r²SCAN run on half-Heusler PrPtBi finished: density = 11.15 g/cm^3, formation energy with respect to competing phases = -111 meV per atom, Fermi-level density of states = 0.01 per eV per atom
r2SCAN+U run on Mg2Ga2Ti2O9 in #165, no spin finished: density = 4.70 g/cm^3
r²SCAN run on Rb2Ir3O8 in #166 finished: density = 6.92 g/cm^3, formation energy with respect to competing phases = 69 meV per atom, cohesive energy = 4.56 eV atom⁻¹, Fermi-level density of states = 0.29 per eV per atom
r2SCAN+rVV10 run on a-Ca0.4Si0.38Al0.22O0.86N0.42 (remark: a learned potential made the glass) finished: density = 2.91 g/cm^3
a learned potential run on a-SrO-Al2O3-SiO2-Ta2O5 (26.6 mol% SiO2, 13.3 mol% Al2O3 and 13.3 mol% Ta2O5, balance SrO) finished: density = 4.593 g/cm^3, atomic density = 67.323 atoms/nm³, average cation coordination number = 5.509
r²SCAN run on Ti4BBi in #11 finished: density = 6.93 g/cm^3
r²SCAN run on Sc2FeVO6 in #146 finished: density = 4.494 g/cm^3, nearest-neighbor distance averaged over all atoms = 1.986 angstrom, lattice parameter a = 5.195 angstrom, lattice constant c = 13.88 angstrom, ⟨d⟩ from the Fe site to its 6 NNs = 2.064 angstrom
r2SCAN+rVV10 run on ZrTiFeNiSb2 in #160 finished: density = 7.76 g/cm^3, formation energy with respect to competing phases = 1 meV per atom, cohesive energy = 5.02 eV atom⁻¹
r²SCAN run on Ca2Cu2Si in #15 finished: density = 4.01 g/cm^3, formation energy with respect to competing phases = 27 meV per atom, cohesive energy = 3.65 eV atom⁻¹, Fermi-level density of states = 0.25 per eV per atom
PBEsol run on UNi6Ge6 in #191 finished: density = 9.643 g/cm^3, nearest-neighbor distance averaged over all atoms = 2.468 angstrom, lattice parameter a = 5.094 angstrom, lattice constant c = 7.863 angstrom, ⟨d⟩ from the Ni site to its 10 NNs = 2.532 angstrom
r2SCAN+rVV10 run on a-Si0.89B0.11O0.4N1.03 (remark: a learned potential made the glass) finished: density = 2.905 g/cm^3, E = 207.550 GPa, average cation coordination number = 3.928, average distance between bonded atoms = 1.697 angstrom, ΔE_f = -1.489 eV atom⁻¹
a learned potential run on amorphous Si59Y41 oxide finished: density = 3.502 g/cm^3, atomic density = 72.128 atoms/nm³, average cation coordination number = 5.042